DFT results

formula; space group; case; theory; Sommerfeld coefficient γ [mJ/(mol K²)]
MgNi2; Pnma; -; PBEsol+DMFT; 10.323
RhPt2Al2; P-3m1; -; PBEsol+DMFT; 2.690
tetragonal Nb4N3; -; +1.5% [110] uniaxial strain; PBEsol+DMFT; 8.127
PtPdAuGa; P4mm, tetragonal; -; PBEsol+DMFT; 2.736
SrNi2P2; I4/mmm; +2.4% biaxial strain in the (110) plane, other dimensions held; PBEsol+DMFT; 8.410
NiAl4; R-3m; -; PBEsol+DMFT; 5.630
SrNi2SiGe; I4mm, tetragonal; -; PBEsol+DMFT; 8.255
V2MoSeTe5; Cm, monoclinic; -; PBEsol+DMFT; 33.975
VFe2Pt2; C2/m; -; PBEsol+DMFT; 51.25
AgCoPd2As2; P-4m2; -; PBEsol+DMFT; 19.284
W2Ta5Mo; P4/mmm; -; PBEsol+DMFT; 18.320
W3VSi2C6; P3m1; at 5 GPa; PBEsol+DMFT; 20.72